Simulation summary

According to PBEsol, LaUW<sub>2</sub>B<sub>8</sub> in Amm2 has a unit cell volume (Z = 2) of 257.4 Å³. At the r2SCAN level, Zr<sub>2</sub>Ni<sub>2</sub>Si<sub>3</sub> in Cmcm shows a cell volume V (28 atoms) of 410.2 Å³. According to r2SCAN, VIr5 in Cmmm has a unit cell volume (Z = 2) of 168.1 Å³. At the r2SCAN level, Mn<sub>3</sub>Fe<sub>3</sub>Ge<sub>2</sub> in P-6m2 shows a conventional cell volume (Z = 1) of 104.3 Å³. At the r2SCAN level, Fe<sub>4</sub>Pt<sub>4</sub>AlGa in P2/m shows a conventional cell volume of 139.0 Å³, a number of formula units Z of 1 and a volume per atom of 13.90 Å³. At the PBEsol level, Fe<sub>2</sub>GaB<sub>2</sub> in Cmmm shows a unit cell volume (10 atoms) of 89.82 Å³. At the r2SCAN+rVV10 level, CaZnP in C2/m shows a cell volume (Z = 4) of 250.3 Å³. According to r2SCAN+rVV10, Cu<sub>2</sub>TiO<sub>3</sub>(SeO<sub>3</sub>) in P-1 has a unit cell volume (20 atoms) of 239.8 Å³ and a volume per atom of 11.99 Å³. At the PBEsol level, Sr<sub>2</sub>RhGa in R3m shows a conventional cell volume (hexagonal axes) of 380.8 Å³, a number of formula units Z of 3 and a volume per atom of 31.74 Å³. At the LDA level, CuAu-ordered In<sub>0.5</sub>Ga<sub>0.5</sub>Sb in P-4m2 shows a cell volume of 121.3 Å³ and a number of atoms in the cell of 4. At the PBEsol level, HgCN<sub>2</sub> (mercuric cyanamide) in R-3m shows a volume of the unit cell (hexagonal axes) of 166.1 Å³ and a number of formula units Z of 3. According to r2SCAN, Be<sub>2</sub>VN<sub>3</sub> in Pna2<sub>1</sub> has a volume of the unit cell (Z = 4) of 208.3 Å³. At the PBEsol level, Al<sub>2</sub>InN<sub>3</sub> in Immm shows a cell volume (12 atoms) of 118.0 Å³. At the rVV10 level, ZrVS3Se in Pm shows a unit cell volume (6 atoms) of 127.3 Å³ and a volume per atom of 21.21 Å³. At the SCAN level, CaLaAuCu in F-43m shows a conventional cell volume of 382.6 Å³ and a number of formula units Z of 4. At the PBE level, Li<sub>8</sub>SeO<sub>3</sub> in Pm-3m shows a unit cell volume of 127.3 Å³ and a number of atoms in the cell of 12. According to PET-OMat-S (machine-learned potential), ordered Si<sub>0.5</sub>Sn<sub>0.5</sub> in Fm-3m has a unit-cell volume of 181.3 Å³ and a number of atoms in the cell of 8. At the HSE06 level, Hg<sub>3</sub>Zn<sub>3</sub>Se<sub>3</sub>STe<sub>2</sub> in Cm shows a cell volume of 661.6 Å³ and a number of formula units Z of 2. At the PBEsol level, NbSe (niobium monoselenide) in P-6m2 shows a unit cell volume (2 atoms) of 34.66 Å³. According to PBE, Cu3Au-type Pt<sub>3</sub>Zn has a unit cell volume of 60.64 Å³, a number of formula units Z of 1 and a volume per atom of 15.16 Å³. According to PBEsol, Na<sub>2</sub>Te<sub>5</sub> in C2/m has a cell volume V (14 atoms) of 451.5 Å³. According to r2SCAN, ordered Sr<sub>0.5</sub>Ca<sub>0.5</sub>CoN in P-4m2 has a unit cell volume of 95.16 Å³ and a number of atoms in the cell of 6. According to LDA, CaCdSn4Cu2O8 in I4mm has a unit cell volume (32 atoms) of 453.2 Å³. At the r2SCAN+rVV10 level, CaFePC in P4/nmm shows a conventional cell volume of 115.7 Å³ and a number of atoms in the cell of 8.